Simulation summary

ScNbO4 (space group Cmmm) was studied in PBEsol, where its conventional cell volume equals 141.3 Å³ and its number of atoms in the cell equals 12.

CsGaSiTe4 (space group I-4) was studied in r2SCAN, where its conventional cell volume (14 atoms) equals 560.1 Å³ and its volume per atom equals 40.01 Å³.

Within MACE-MPA-0 (machine-learned potential), Li2SbNbO6 (space group R-3) is found to have a conventional cell volume (hexagonal axes) of 329.9 Å³ and a number of formula units Z of 3.

Within HSE06+D3, KInS2 (space group R-3m) is found to have a conventional cell volume (hexagonal axes) of 273.0 Å³, a number of formula units Z of 3 and a volume per atom of 22.75 Å³.

Ag2GaAlO4 (space group P-3m1) was studied in PBEsol, where its conventional cell volume equals 91.66 Å³ and its number of formula units Z equals 1.

ArCsZnCl3 (space group P2_1) was studied in r2SCAN, where its conventional cell volume (12 atoms) equals 379.2 Å³.

Hg4BeSeTe4 (space group R3m) was studied in PET-OMAD-S (machine-learned potential), where its conventional cell volume (hexagonal axes, 30 atoms) equals 926.1 Å³.

Within HSE12s, Sc6Se3Te2O (space group C2/m) is found to have a conventional cell volume of 491.5 Å³ and a number of atoms in the cell of 24.

Within PBE, Cs2TiCl6 (space group Fm-3m) is found to have a conventional cell volume of 1190 Å³ and a number of atoms in the cell of 36.

WCo (space group P-1) was studied in MACE-MPA-0 (machine-learned potential), where its conventional cell volume equals 51.68 Å³ and its number of atoms in the cell equals 4.

Ta3Zr2CN4 (space group P3m1) was studied in LDA, where its conventional cell volume equals 111.4 Å³ and its number of formula units Z equals 1.

Within SevenNet-0 (machine-learned potential), CdIn4Sb4S (space group R3m) is found to have a conventional cell volume (hexagonal axes) of 1038 Å³ and a number of formula units Z of 3.

Rb2CeO3 (space group C2/m) was studied in r2SCAN, where its conventional cell volume (Z = 4) equals 460.3 Å³ and its volume per atom equals 19.18 Å³.

TiS2 (space group C2/m) was studied in PET-OMAD-S (machine-learned potential), where its conventional cell volume equals 327.9 Å³ and its number of atoms in the cell equals 18.

ScB2AlN4 (space group P3m1) was studied in r2SCAN, where its conventional cell volume equals 72.47 Å³ and its number of atoms in the cell equals 8.

PtCu4 (space group R-3m) was studied in LDA, where its conventional cell volume (hexagonal axes, Z = 3) equals 179.1 Å³.